formula, symmetry, system, measured, functional, remark, result
AuAg3Ba4, Pm, -, -, r2SCAN, -, "ωp 2.54 eV; √⟨v_F²⟩ 3.68 ×10⁵ m/s; product of resistivity and mean free path 29.7 ×10⁻¹⁶ Ω m²; minimum unscreened plasma frequency 2.33 eV; ωp,max 2.80 eV; figure of merit ρλ along the optimal transport axis 25.4 ×10⁻¹⁶ Ω m²"
In2AsP (001) contacted by YSn3, -, -, -, r2SCAN, -, interfacial energy σ -0.13 J m⁻²
C15 Laves phase Ir2Ce, -, -, -, PBE0, -, formation enthalpy -0.87 eV/atom
CoC4O4·4H2O, C2/c, -, -, r²SCAN+U+rVV10, -, mean Bader effective charge QB of Co 1.50 e; mean Bader effective charge QB of H 0.63 e; mean Bader effective charge QB of C 0.87 e; mean Bader effective charge QB of O -1.26 e
InIrSc, P-62m, -, -, r2SCAN, -, bulk resistivity times mean free path along the axis where the product is largest 19.8 ×10⁻¹⁶ Ω m²
ZnNi5Se, P4/mmm, -, -, r2SCAN, -, distance between the nearest nickel and selenium atoms 2.36 angstrom; nearest-neighbour Ni–Ni distance 2.50 angstrom; distance between the nearest nickel and zinc atoms 2.50 angstrom
CuZrTi, I4mm, -, -, r²SCAN+rVV10, -, formation enthalpy -0.12 eV/atom
B2NAs, P-4m2, uniaxial strain ε = -0.8% along [001], -, r2SCAN, -, lowest Γ-point phonon frequency excluding acoustic modes (imaginary reported as negative) 322.6 cm-1
EuYGe2O7, C2, -, -, r2SCAN, -, total magnetic moment per atom 0.55 μB/atom
spinel Fe2MnO4, Fd-3m, -, "formation enthalpy -1226 kJ/mol (cubic, 298 K)", PBE+D3, D3 may have made this false, formation enthalpy -1.38 eV/atom
Ga3RhYGe, I4mm, -, -, r2SCAN, -, Y 4d PDOS at EF (states/eV/Y atom) 0.34; Rh 4d PDOS at EF (states/eV/Rh atom) 0.26; Ga 4s PDOS at EF (states/eV/Ga atom) 0.047; Ga 4p PDOS at EF (states/eV/Ga atom) 0.16; Ge 4s PDOS at EF (states/eV/Ge atom) 0.029; Ge 4p PDOS at EF (states/eV/Ge atom) 0.20
YRh3, P63/mmc, -, -, r2SCAN, -, free-carrier plasma energy without interband screening 3.78 eV; unscreened plasma energy (minimum over polarisation directions) 3.32 eV; energy of the lowest plasmon mode 10.14 eV; −Re(ε)/Im(ε) at a wavelength of 633 nm 0.41; fraction of incident sunlight absorbed by an opaque specimen 32 %; visible light transmission (VLT) through a 10 nm film 17 %
Si0.78125Ge0.21875/Si0.59375Ge0.3125Sn0.09375 on Ge(001), -, -, -, HSE06 with spin–orbit coupling, -, valence band offset ΔEv (positive if lower in the second layer) -0.092 eV; theoretical band gap of the first layer 0.539 eV; theoretical band gap of the second layer 0.751 eV
Al6Ga2Fe, P-62m, -, -, PET-OMat-S (machine-learned potential), -, cell volume per atom 15.9 Å³/atom
Al2MgTe3Se, P1, -, -, r²SCAN+rVV10, -, mean Bader effective charge QB of Mg 1.61 e; mean Bader effective charge QB of Al 2.06 e; mean Bader effective charge QB of Te -1.40 e; mean Bader effective charge QB of Se -1.53 e
Zn3CdO4, Pmn2_1, n-type carriers, -, r²SCAN with spin–orbit coupling, "The undoped crystal's own electrons and holes change the coefficient by 10 μV/K or more up to 10¹⁸ per cm³ at 900 K, and the second set's often at heavier doping and lower temperature too. Those values hang on the gap, and on giving electrons and holes the same relaxation time. r2SCAN usually makes a gap too narrow. HSE06 gives these bands a gap of 1.98 eV", thermopower at 600 K for a doping level of 1e+18 cm⁻³ -351 μV K⁻¹; thermopower at 600 K for a doping level of 1e+19 cm⁻³ -170 μV K⁻¹; thermopower at 600 K for a doping level of 1e+20 cm⁻³ -57 μV K⁻¹
Sn2NiBa, R-3m, at the lattice parameters of BaPdSn2, -, r²SCAN+SOC, -, DOS within ~0.2 eV of EF 0.404 states/eV per atom; avg. Fermi velocity vF 5.314 10⁵ m/s
ZnPdIrHf, I-4m2, -, -, r2SCAN, -, Hf 5d PDOS at EF (states/eV/Hf atom) 0.45; Ir 5d PDOS at EF (states/eV/Ir atom) 0.17; Pd 4d PDOS at EF (states/eV/Pd atom) 0.096; Zn 3d PDOS at EF (states/eV/Zn atom) 0.009
non-crystalline boron calcium aluminum oxide (B0.56Ca0.38Al0.06O1.31), -, -, -, r²SCAN+rVV10, a learned potential made the glass, "κ_min (Cahill-Pohl, 300 K) 1.1 W/(m K); Cahill-Pohl minimum thermal conductivity at high temperature 1.3 W/(m K); P-wave velocity VP 6.06 km/s; transverse elastic wave velocity 3.12 km/s"
LaOBr, P4/nmm, -, -, HSEsol, -, formation enthalpy -3.23 eV/atom
PtN2O2, R-3m, uniaxial strain ε = +1.2% along [1-100], -, rev-vdW-DF2, -, onset of the high-absorption region (α ≥ 10/μm) 2.135 eV; optical reflectance for 589 nm light 29.80 %; refractive index at a wavelength of 589 nm 3.365; k (589 nm) 0.348; refractive index at a wavelength of 193 nm 1.468; k (193 nm) 0.871
tetragonal TiZn2O4, -, "Al substituting for Zn, 4a site at x = 0, y = 0.24, z = 0, growth conditions giving the lowest defect formation energy", -, r²SCAN with HSE06 band edges, further charges may be stable, formation energy with the Fermi level at midgap -1.04 eV
Sc3Cu4Ge2Si2, Immm, -, -, r2SCAN, -, (1/ρ)(dρ/dT) at 300 K 0.38 % per K; electrical resistivity at 77 K 2.0 μΩ cm; 300 K resistivity of a 8 nm line along the most conductive of the three axes 35 μΩ cm; current-weighted electron mean free path at 300 K 20 nm; Drude momentum relaxation time at 300 K 31 fs; electronic thermal conductivity κe at 300 K estimated using the Wiedemann-Franz law 46 W/(m K)
Nb3SeCl7, P3m1, -, -, HSE06, -, theoretical min. direct gap 1.66 eV; theoretical band-gap energy (incl. SOC) 1.66 eV